We ran r²SCAN+rVV10 on C11H11NOS2 (space group P-1) and found that its second-order elastic constant C45 is -0.8 GPa, its second-order elastic constant C46 is -2.3 GPa and its second-order elastic constant C56 is 1.8 GPa.
We ran r2SCAN on YZrFe₆B₄ (yttrium zirconium iron boride) (space group Pmmm, orthorhombic) (remark: metallic, and in good metals electrons carry most of the heat) and found that its bulk/shear modulus ratio is 1.86, its P-wave velocity V_P is 6.86 km s⁻¹, its transverse elastic wave velocity v_t is 3.84 km s⁻¹, its v_m is 4.27 km s⁻¹, its θ_Debye is 570 K and its amorphous limit of the lattice thermal conductivity is 1.6 W/(m K).
We ran HSE06 on MgCdHg2Te4 (space group R3m) and found that its average volume per atom is 35.0 Å^3/atom.
When CuAlTeSe (space group I212121) is calculated with r2SCAN (remark: signs depend on the cell's orientation), the ionic Pockels tensor component r41^ion is -0.54 pm/V, the ionic Pockels tensor component r52^ion is -0.42 pm/V and the ionic Pockels tensor component r63^ion is -0.30 pm/V.
When the Se vacancy (VSe) in chalcopyrite copper gallium diselenide (under the most favorable growth conditions for the defect) is calculated with r²SCAN with HSE06 band edges, the formation energy at the VBM for charge state +2 is 1.68 eV, the formation energy at the VBM for charge state +1 is 2.65 eV, the formation energy at the VBM for charge state 0 is 1.93 eV, the formation energy at the VBM for charge state -1 is 3.02 eV and the formation energy at the VBM for charge state -2 is 4.36 eV.
We ran rVV10 on V₂TiS₅Te (space group P3m1, trigonal) and found that its density of states within about 0.2 eV of the Fermi energy is 0.569 states/eV per atom, its electron spin polarization in an energy window around E_F is -35.34 %, its G_VRH is 20.55 GPa, its Hill-averaged Young's modulus is 53.61 GPa, its second-order elastic constant C11 is 139.0 GPa and its second-order elastic constant C12 is 48.54 GPa.
We ran r²SCAN with HSE06 band edges on O on F's site in Ba2ScO3F (space group I4mm) (remark: further charges may be stable) and found that its zero-phonon line for electron capture in charge state 0 is 4.07 eV, its reorganisation energy λ for electron capture by a centre of charge 0 is 0.99 eV, its average vibrational quantum for electron capture by a centre of charge 0 is 46 meV, its lower bound on the electron–phonon coupling strength (Huang–Rhys S) for electron capture at defect charge 0 is 21.6, its classical electron capture barrier for charge state 0 is 2.40 eV and its luminescence band maximum for radiative capture of an electron by the defect with charge 0 is 3.08 eV.
We ran r2SCAN on La₄PdGa₃ intermetallic (space group Pmm2, orthorhombic) and found that its second-order elastic constant C11 is 77.7 GPa, its second-order elastic constant C12 is 36.1 GPa, its second-order elastic constant C13 is 38.3 GPa, its second-order elastic constant C22 is 78.4 GPa, its second-order elastic constant C23 is 47.9 GPa and its second-order elastic constant C33 is 82.7 GPa.
We ran r2SCAN on K₃CePu₂O₉ (potassium cerium plutonium oxide) (space group Cm, monoclinic) and found that its calculated direct gap E_g^dir is 0.63 eV and its calculated fundamental gap including spin–orbit effects is 0.49 eV.
When amorphous Sb11Te50Se39 is calculated with r²SCAN+rVV10 (remark: a learned potential made the glass; this method failed its lab check; its conductivities tend to be low), the κ_AF at 100 K is 0.141 W/(m K), the κ_AF at 150 K is 0.147 W/(m K), the κ_AF at 200 K is 0.149 W/(m K), the κ_AF at 250 K is 0.150 W/(m K), the κ_AF at 400 K is 0.151 W/(m K) and the κ_AF at 500 K is 0.152 W/(m K).
When Mg2Ac4Ni2O11N (space group P4/mmm) (middle pair) is calculated with HSE06, the calculated widest band gap in the vicinity of the Fermi level is 0.350 eV, the total magnetization of the cell is 2 μ_B and the max. atomic spin moment m_s is 0.643 μ_B.
When AgCuAl₂Te₄ (silver copper aluminum telluride) (space group I-42m, tetragonal) is calculated with PBEsol, the second-order elastic constant C33 is 71.72 GPa, the second-order elastic constant C44 is 27.38 GPa, the ν (Hill average) is 0.332, the longitudinal wave speed c_L in a polycrystal is 3.889 km s⁻¹, the aggregate shear-wave velocity V_S is 1.949 km s⁻¹ and the θ_D^el is 213.6 K.
We ran HSE06 on AgMg₂InTe₄ (silver magnesium indium telluride) (space group I-42m, tetragonal) and found that its lattice thermal conductivity along the a axis at 300 K from the Boltzmann transport equation with HSE06 is 3.25 W/(m K), its BTE-calculated LTC along the b axis at 300 K using HSE06 is 3.25 W/(m K), its c-axis κ_l at T = 300 K obtained by solving the BTE at the HSE06 level is 3.15 W/(m K), its phonon MFP at 50% of cumulative κ_L at 300 K from the HSE06 Boltzmann transport equation is 112.9 nm, its κ_L,avg (300 K, isotopically pure, BTE, HSE06) is 3.26 W/(m K) and its HSE06-BTE ratio of four-phonon to total scattering for heat-conducting modes at T = 300 K is 26.4 %.
When La₃CoAlS₇ (lanthanum cobalt aluminum sulfide) (space group P6₃, hexagonal) is calculated with r2SCAN, the net magnetic moment μ is 0.00 μ_B/atom.
When C16H14O2S (space group P-1) is calculated with r²SCAN+rVV10, the C 2p orbital occupancy per atom is 2.8, the VBM-referenced center of mass of the occupied C 2p partial DOS is -4.91 eV, the H 1s orbital occupancy per atom is 0.7, the VBM-referenced center of mass of the occupied H 1s partial DOS is -5.71 eV, the O 2p orbital occupancy per atom is 4.5 and the VBM-referenced center of mass of the occupied O 2p partial DOS is -4.08 eV.
When ordered Ga₀.₂₅Al₀.₇₅As₀.₇₅Sb₀.₂₅ (space group P3m1, trigonal) ((0001) biaxial strain, ε = +1.2%) is calculated with PET-MAD-S 1.6 (machine-learned potential), the strain energy E_s is 3.059 meV/atom and the average of the two in-plane principal stresses (tension taken as positive) is 1.638 GPa.
When CaPbCu₄O₆ (calcium lead copper oxide) (space group Pmm2, orthorhombic) (m/n superlattice, m = 1, n = 1) is calculated with SevenNet-l3i5 (machine-learned potential), the enthalpy of formation is -1.02 eV/atom.
When Y₂Rh₂Al intermetallic (space group C2/c, monoclinic) is calculated with r2SCAN, the small-sphere absorption in water over the 400–700 nm range is 16 μm²/μm³ and the small-sphere absorption in water over the 700–1350 nm range is 5.3 μm²/μm³.
We ran r2SCAN on Rh₂PdCu₉ intermetallic (space group P4/mmm, tetragonal) and found that its EFG tensor eigenvalue V_zz for Rh is -0.62 ×10²¹ V/m², its η_Q(Rh) is 0.00, its EFG tensor eigenvalue V_zz for Pd is 0.67 ×10²¹ V/m², its η_Q(Pd) is 0.00, its magnitude of the Pd quadrupole coupling constant is 10.6 MHz and its maximum palladium nuclear quadrupole resonance (NQR) frequency is 3.19 MHz.
We ran r²SCAN with HSE06 band edges on a F dopant on an O site (FO) in ABW-type RbAlSiO₄ (lattice site 4a (0.01 0.41 0.52), growth environment most favourable for its incorporation) and found that its formation energy with the Fermi level at midgap is 0.28 eV.
We ran r²SCAN with spin–orbit coupling on holes in orthorhombic silver nitrate and found that its peak τ-scaled power factor σS²/τ at 300 K is 5.3 ×10¹⁰ W/(m K² s) and its peak τ-scaled power factor σS²/τ at 600 K is 7.3 ×10¹⁰ W/(m K² s).
When the interface between Ir (111) and SnO2-terminated BaSnO₃ (001) is calculated with r²SCAN+rVV10 with HSE06 band edges, the Schottky barrier to the conduction band is 0.25 eV.
We ran r2SCAN on MgPd2 (space group Pnma) and found that its shear modulus μ is 43.5 GPa, its Young's modulus is 117 GPa, its Poisson's coefficient ν is 0.35, its D_calc is 8.59 g/cc, its B is 127 GPa and its universal anisotropy factor A_U is 1.7.
When TiWReAu intermetallic (space group P4/nmm, tetragonal) is calculated with r2SCAN, the shear modulus μ is 93 GPa and the Young's modulus is 248 GPa.
When HfZr₂Co₃Zn₃In₃ (space group Imm2, orthorhombic) is calculated with vdW-DF3-opt1, the average volume per atom is 15.8 Å^3/atom.
We ran HSE06 on rhombohedral BTO (space group R3m, rhombohedral) and found that its calculated E_g is 4.04 eV. In the lab, BaTiO3 (tetragonal, P4mm) shows a band gap of 3.3 eV.
When Ag2ZnGa (space group Fm-3m) is calculated with r2SCAN, the interband contribution to ε_2 at 0.5 eV is 20, the interband contribution to ε_2 at 0.75 eV is 12, the interband contribution to ε_2 at 1 eV is 21, the interband contribution to ε_2 at 1.25 eV is 34, the interband contribution to ε_2 at 1.5 eV is 38 and the interband contribution to ε_2 at 2 eV is 25.
We ran HSE06 with r²SCAN's spin-orbit shift on a vertical In2Se3-tet/Mo₀.₅W₀.₅Te₂ heterostructure of monolayers and found that its calculated E_g(Mo₀.₅W₀.₅Te₂) is 1.29 eV and its calculated E_g(In₂Se₃-tet) is 1.50 eV.
When SrY₂S₄ (strontium yttrium sulfide) (space group Pnma, orthorhombic) (T = 600 K) is calculated with r2SCAN, the phonon frequency at which cumulative κ_lat reaches 50% of the total is 50 cm⁻¹ and the phonon frequency at which cumulative κ_lat reaches 90% of the total is 143 cm⁻¹.
When ReAlGe (rhenium aluminum germanide) (space group P4/nmm, tetragonal) is calculated with PBEsol, the D_calc is 11.12 g/cc, the average distance from each atom to its closest neighbor is 2.614 Å, the cell parameter a is 3.236 Å, the cell length c is 8.155 Å and the mean bond length between the Ge site and its 10 nearest neighbours is 2.672 Å.
We ran r2SCAN on Ag₅F₆ (silver fluoride) (space group C2/m, monoclinic) and found that its N(E_F) is 0.31 per eV per atom.
We ran r²SCAN+rVV10 on CoRhTe₄ (cobalt rhodium telluride) (space group P2/m, monoclinic) and found that its shortest Co–Te bond length is 2.55 Å and its shortest Rh–Te bond length is 2.64 Å.